Calculated properties

With HSE06 + spin-orbit coupling, we obtain for holes in Cu2ZnSiTe2Se2 [C2] a Seebeck coefficient (1e+18 cm⁻³ doping, 600 K) of 571 μV K⁻¹, a Seebeck coefficient (1e+19 cm⁻³ doping, 600 K) of 376 μV K⁻¹, a Seebeck coefficient (1e+20 cm⁻³ doping, 600 K) of 201 μV K⁻¹ and a Seebeck coefficient (1e+21 cm⁻³ doping, 600 K) of 91 μV K⁻¹.
With r2SCAN+U, we obtain for GdV(PO4)2 [C2] a volume of 12 Å^3/atom.
Calculations on Mg2Ag8Ga intermetallic [C2/m] with r2SCAN yield an unscreened plasma frequency of 6.94 eV, a root-mean-square Fermi velocity of 11.0 ×10⁵ m/s, an interconnect figure of merit ρλ of 11.7 ×10⁻¹⁶ Ω m², a min. plasma freq. of 6.59 eV, a largest principal plasma frequency of 7.14 eV and a product of bulk resistivity and mean free path (ρ0λ) along the optimal axis of 11.0 ×10⁻¹⁶ Ω m².
With PET-OMAD-S+D3(BJ) (machine-learned potential), we obtain for lanthanum yttrium tungsten nitride (LaYW2N6) [Amm2] a B0 of 145 GPa.
Calculations on PtAg3 intermetallic [Pm-3m] with r2SCAN yield an ε″ (interband, 3 eV) of 11 and an ε″ (interband, 5 eV) of 4.2.
With PET-OMAD-S+D3(BJ) (machine-learned potential), we obtain for 1T-HfS2 [P-3m1] (+4.5% shear strain between [1-100] and [11-20]) an E_strained − E_unstrained of 7.336 meV per atom and a shear stress component of 2.578 GPa.
With optB88-vdW, we obtain for neutral Li in an interstitial position in tin germanide (SnGe11) [Pmm2] (24-atom cell, Ge-rich) (remark: doubtful: it includes the strain energy of another functional's geometry) a defect formation enthalpy ΔHf of 0.2 eV.
With r2SCAN+rVV10, we obtain for PdPt3Te8 [C2/m] a formation enthalpy of -0.4 eV per atom.
With r2SCAN, we obtain for MoRu3 intermetallic [Pmm2] a shear elastic modulus of 171 GPa, an elastic modulus of 436 GPa, a Poisson's ratio of 0.27, a volumetric mass density of 11.8 g/cm³, a modulus of hydrostatic compression of 317 GPa and a universal anisotropy index A^U of 0.05.
Calculations on scandium zirconium nitride (ScZrN2) [R-3m] with r2SCAN yield a volumetric mass density of 5.82 g/cm³, an energy above the convex hull of competing phases of 11 meV per atom, an E_coh per atom of 6.92 eV per atom and an electronic density of states at the Fermi level N(EF) of 0.24 per eV per atom.
With r2SCAN, we obtain for Sc2CuGa2 intermetallic [C2/m] a volume of 18 Å^3/atom.
Calculations on non-crystalline Ta0.43Zr0.35La0.22O2.105 with r2SCAN+rVV10 (remark: a learned potential made the glass) yield a specific mass of 6.94 g/cm³.
Calculations on GaTiSbO6 [Fdd2] with r2SCAN+rVV10 yield a volume of 12 Å^3/atom.
With r2SCAN, we obtain for Pd5PtCu6 intermetallic [C2/m] a N(EF) with SOC of 0.43 per eV per atom.
Calculations on Sc5Rh4Ga intermetallic [P4/mmm] with r2SCAN yield a wavelength of the reflectance dip of 390 nm and a reflectivity at the dip of 34 %.
Calculations on LaNi3Al9 intermetallic [R32] with r2SCAN yield a volume of 16 Å^3/atom.
With PBEsol, we obtain for SrVNiAs2 [I-4m2] a B0 of 74 GPa.
With r2SCAN, we obtain for ordered PbS0.2Se0.8 [C2/m] (-1% biaxial strain in the (001) plane) a volume of 29 Å^3/atom.
With r2SCAN, we obtain for Mo2FePt [P4/mmm] an ε″ (interband, 0.5 eV) of 86, an ε″ (interband, 0.75 eV) of 52, an ε″ (interband, 1 eV) of 48, an ε″ (interband, 1.25 eV) of 56, an ε″ (interband, 1.5 eV) of 43 and an ε″ (interband, 2 eV) of 37.
With PET-MAD, harmonic, on a structure that the potential relaxed and DFT didn't, we obtain for aluminum boride (Al2B5) [C2/m] a minimum optical mode frequency at Γ from a machine-learning force field (MLFF, imaginary modes negative) of 263 cm-1, a maximum phonon frequency at Γ from a machine-learned interatomic potential (no NAC) of 945 cm-1, a minimum phonon frequency over cell-doubling q-points with a machine-learned interatomic potential (negative values denote imaginary frequencies) of 170 cm-1, a wavenumber of the largest imaginary mode from a machine-learned force field (written as negative, 0 if absent) of 0 cm-1, a maximum phonon frequency (machine-learning potential) of 961 cm-1 and an average phonon frequency from a machine-learning interatomic potential of 545 cm-1.
Calculations on lanthanum gallium selenide (LaGaSe2) [Cm] with r2SCAN and r2SCAN+rVV10 yield a refractive index n for polarisation along θ = 3° from z, φ = 0° from x of 3.248, a refractive index n for polarisation along θ = 87° from z, φ = 180° from x of 3.342 and a refractive index for light polarized along the b axis of 3.586.
With LDA, we obtain for KAgBr2 [Pmmm] (3 + 3 superlattice) an effective mass of electrons of 0.28 m_e.
Calculations on ordered RbTa0.75Nb0.25O3 [Im-3m] (on the lattice of K4Ta3NbO12) with HSE06 yield a mean nearest-neighbor separation of 2.157 Å and an average nearest-neighbor distance at the 12-coordinate Rb site of 2.818 Å.
Calculations on C9H19BN4O5 [Cc] with r2SCAN+rVV10 yield a formation enthalpy of -0.4 eV per atom.